Calculations on Cd2ZnN2 (I4/mmm) with DFT-PBEsol yield a volume of the conventional unit cell of 144.7 Å³ and a number of atoms in the cell of 10. Calculations on CeFeRuP2 (I-4m2) with DFT-PBE yield a unit cell volume of 153.6 Å³ and a number of formula units Z of 2. With PET-OMat-S (machine-learned potential), we obtain for BaSrZn2Sn2 (P-3m1) a cell volume V of 182.6 Å³ and a number of formula units Z of 1. Calculations on Ag2ZnGeTe2Se2 (P1) with vdW-DF-C09 yield a volume of the unit cell (Z = 1) of 212.7 Å³ and a volume per atom of 26.59 Å³. Calculations on Pb2Zn2SSe3 (R3m) with DFT-PBEsol yield a cell volume (hexagonal axes) of 663.0 Å³ and a number of formula units Z of 3. With PET-OMat-S (machine-learned potential), we obtain for Zr2Ru3NiSi3 (Amm2) a unit-cell volume (Z = 2) of 269.3 Å³. With optB88-vdW, we obtain for Y2ScInN4 (Cmmm) a conventional cell volume of 218.7 Å³ and a number of atoms in the cell of 16. Calculations on lanarkite-type Pb2O(SeO4) with r2SCAN+rVV10 yield a volume of the conventional unit cell of 515.5 Å³ and a number of atoms in the cell of 32. Calculations on PtPdSi (F-43m) with DFT-PBE yield a cell volume V of 188.4 Å³ and a number of atoms in the cell of 12. Calculations on RuC2 (Immm) with hybrid DFT (HSE06) yield a volume of the conventional unit cell (Z = 2) of 54.35 Å³. Calculations on Lu2IrPd (Pmc2_1) with DFT (r2SCAN) yield a unit cell volume of 162.0 Å³, a number of atoms in the cell of 8 and a volume per atom of 20.25 Å³. Calculations on Lu2Zr2S7 (Fd-3m) with DFT-PBEsol yield a unit cell volume (88 atoms) of 1960 Å³ and a volume per atom of 22.28 Å³. With PET-OMAD-S (machine-learned potential), we obtain for InB2N2P (Cm) a unit cell volume of 359.3 Å³, a number of formula units Z of 4 and a volume per atom of 14.97 Å³. Calculations on PbSi3Ge4 (P3m1) with PET-OMat-S (machine-learned potential) yield a unit cell volume of 195.4 Å³, a number of atoms in the cell of 8 and a volume per atom of 24.42 Å³. Calculations on GaTaO4 (gallium orthotantalate) (Pnc2) with DFT-PBEsol yield a cell volume (Z = 2) of 127.6 Å³. Calculations on TaRu3 (Pm-3m) with DFT (r2SCAN) yield a unit cell volume (4 atoms) of 58.04 Å³.